Computed values

Th2Tl [I4/mcm], (211) surface, ending in Tl over Th by r2SCAN meta-GGA -> γ_surf 1.1 J/m2
(110)-oriented half-Heusler PtSbSc surface [F-43m, no. 216] by r²SCAN+rVV10 -> γ_surf 1.6 J/m2
(112)-oriented Ni3Pt surface [I4/mmm, no. 139], outermost layer Ni3Pt, subsurface Ni3Pt by r2SCAN meta-GGA -> γ_surf 1.9 J/m2
(010)-oriented SrTeO3·H2O surface [P21/c, no. 14], outermost layer O, subsurface Te by r²SCAN+rVV10 -> γ_surf 0.7 J/m2
CaYAgS3 [P21/m], (100) surface, 21.9 Å film by r²SCAN+SOC (remark: doubtful: it includes the strain energy of another functional's geometry) -> γ_surf 0.9 J/m2
(001)-oriented Al2FeGe surface [P42/mnm, no. 136] by r2SCAN meta-GGA -> γ_surf 1.4 J/m2
CuRh2Se4 [Fd-3m], (100) surface, another cut by r2SCAN meta-GGA -> γ_surf 0.8 J/m2
(001)-oriented CdHgTe2 surface [P-4m2, no. 115] by r²SCAN+rVV10 -> γ_surf 0.2 J/m2